With r2SCAN+rVV10, we obtain for MoRe2Te4 (P1) a 4d orbital population per Mo atom (occupied states) of 5.3, a Mo 4d-band center vs. VBM (occupied states) of -2.75 eV, a 5d orbital population per Re atom (occupied states) of 6.0, a Re 5d-band center vs. VBM (occupied states) of -3.17 eV, a 5s orbital population per Te atom (occupied states) of 1.8 and a Te 5s-band center vs. VBM (occupied states) of -11.55 eV. Calculations on PtGeSe3 (C2/m) with HSE06+SOC yield an intrinsic σ/τ at 900 K of 0.0011 ×10¹⁸ per Ω m s. With r2SCAN+rVV10, we obtain for Ag2SnGeTe4 (Fmm2) an elastic shear modulus of 12.6 GPa, an elastic modulus of 33.8 GPa, a lateral contraction ratio ν of 0.34, a D_calc of 6.01 g/cc and a bulk modulus of 32.8 GPa. With r2SCAN+rVV10, we obtain for the (1 0 0) surface plane of PbBiTeI3 (P-4m2) a surface energy of 0.27 J/m2. Calculations on Ba5P (P4/mmm) with DFT (r2SCAN) yield a plasma frequency of 1.18 eV, a v_F,rms of 2.43 ×10⁵ m/s, a ρ_0λ product of 96.5 ×10⁻¹⁶ Ω m², a lowest Drude plasma frequency of 0.12 eV, a largest intraband plasma frequency of 1.44 eV and a product of resistivity and electron mean free path along the most favourable axis of 64.7 ×10⁻¹⁶ Ω m². With r2SCAN+U, we obtain for Co3(BO3)2 (Pnnm) (at 300 K) a phonon thermal conductivity in the a direction inside one 100 nm grain of 5.0 W/mK, a single-grain lattice thermal conductivity κ_l (b axis, 100 nm grain) of 4.8 W/mK and a c-axis κ_ph within one 100 nm crystallite of 4.2 W/mK. With DFT (r2SCAN), we obtain for Hf4Pd7Zn4 (P-43m) a formation energy per atom of -0.59 eV per atom. Calculations on BaLaGa (P4/nmm) with DFT (r2SCAN) yield a magnitude of e²qQ/h at the La site of 20.4 MHz, a position of the highest-frequency peak in the lanthanum NQR spectrum of 4.36 MHz, a main component V_zz of the EFG tensor at Ga of 3.31 ×10²¹ V/m², a quadrupole asymmetry parameter for gallium of 0.00, a magnitude of e²qQ/h at the Ga site of 13.7 MHz and a position of the highest-frequency peak in the gallium NQR spectrum of 6.84 MHz. With DFT (r2SCAN), we obtain for Sr6Pd2O (P2_1/c) a DOS at the Fermi level of 0.32 per eV per atom. Calculations on IBr4 (P1) with r2SCAN+rVV10 yield a formation energy per atom of -0.01 eV per atom. With r2SCAN+SOC, we obtain for holes in Tl2CdGeTe4 (I-42m) (remark: The undoped crystal's own electrons and holes change the coefficient by 10 μV/K or more up to 10¹⁹ per cm³ at 600 K and up to 10¹⁹ at 900 K, and the second set's often at heavier doping and lower temperature too. Those values, of which some even have their sign reversed, hang on the gap, and on giving electrons and holes the same relaxation time. r2SCAN usually makes a gap too narrow. HSE06 gives these bands a gap of 0.59 eV) a thermoelectric power (TEP) at 600 K with doping of 1e+18 per cubic centimetre of 74 μV/K, a thermoelectric power (TEP) at 600 K with doping of 1e+19 per cubic centimetre of 303 μV/K, a thermoelectric power (TEP) at 600 K with doping of 1e+20 per cubic centimetre of 140 μV/K and a thermoelectric power (TEP) at 600 K with doping of 1e+21 per cubic centimetre of 66 μV/K. With DFT (r2SCAN), we obtain for La6Al2Sn (Immm) a distance between nearest aluminum atoms of 2.63 Å, a first-neighbor distance r(La–Al) of 3.17 Å and a first-neighbor distance r(La–Sn) of 3.39 Å. Calculations on the (011) surface of CuGaTeSe (I212121) (ending in Se over Ga, from the bulk band edges) with r2SCAN+rVV10 yield a CBM depth below vacuum of 4.50 eV. With DFT (r2SCAN), we obtain for Li2TaO3 (Fddd) a square root of the a-axis mean-square displacement of O at 298 K of 0.077 Å, a u_rms(O) along b at 298 K of 0.081 Å and a 298 K rms displacement ⟨u_c²⟩^(1/2) of oxygen atoms of 0.076 Å. With SevenNet-l3i5 (machine-learned potential), we obtain for the (1 1 0) surface plane of Ir5InGa4 (P4/mmm) (8.5 Å thick film) a surface energy of 1.31 J/m2. With r2SCAN+U, we obtain for Cr2MoF8 (C2/m) an elastic shear modulus of 29.3 GPa, an elastic modulus of 77.8 GPa, a lateral contraction ratio ν of 0.33, a D_calc of 4.20 g/cc, a bulk modulus of 72.3 GPa and a universal anisotropy of 2.4.